Al6Ge5(01-12) (R-3c, No. 167), Al termination above Ge, from the bulk band edges by HSE06 -> VBM depth below vacuum 4.9 eV
TiNa2F6(10-10) (P321, No. 150), F termination above F, from the bulk band edges by r2SCAN -> VBM depth below vacuum 9.9 eV
MnAgBr3(110) (C2/m, No. 12), 11.5 Å film by PBEsol -> VBM depth below vacuum 6.1 eV
Ga2ZnGeN4(110) (I-42m, No. 121), N termination above 2 Ga, from the bulk band edges by HSE06 -> VBM depth below vacuum 6.7 eV
Fe3LaBa2O9(01-12) (P-3m1, No. 164), half a layer of O termination above LaFeO, from the bulk band edges by r2SCAN -> VBM depth below vacuum 5.0 eV
NaMoSbO5 (P21/c), (110) surface, ending in Na over O, from the bulk band edges by r2SCAN -> VBM depth below vacuum 6.2 eV
TmRbO2(11-20) (R-3m, No. 166), 3.4 Å film by HSE06 -> VBM depth below vacuum 4.7 eV
Gd2Ge2O7 (C2/m), (110) surface, 5.5 Å film by PBEsol -> VBM depth below vacuum 6.3 eV
ZrSrN2(10-14) (R-3m, No. 166) by r2SCAN -> VBM depth below vacuum 3.0 eV
InMnCsCl6(11-20) (P312, No. 149), 13.1 Å film by vdW-DF2 -> VBM depth below vacuum 6.4 eV
CeB2O4Cl (P-1), (001) surface, ending in Cl over Ce, from the bulk band edges by r²SCAN+U -> VBM depth below vacuum 6.3 eV
MgSn2O3 (Pnma), (100) surface, ending in O over O and Sn, from the bulk band edges by HSE06 -> VBM depth below vacuum 4.6 eV
Sn2PtRuNb2(001) (I-42d, No. 122), Nb2Sn2 termination above RuPt, from the bulk band edges by r2SCAN -> VBM depth below vacuum 4.7 eV
Pb2MoO5 (C2/m), (11-1) surface, ending in Pb over O, from the bulk band edges by HSE06 -> VBM depth below vacuum 5.5 eV
Bi2Se3(100) (P2_1/m, No. 11), Se termination above BiSe, from the bulk band edges by HSE06 -> VBM depth below vacuum 5.8 eV
Ba3OS2(10-12) (P-3m1, No. 164), Ba termination above S, from the bulk band edges by HSE06 -> VBM depth below vacuum 4.7 eV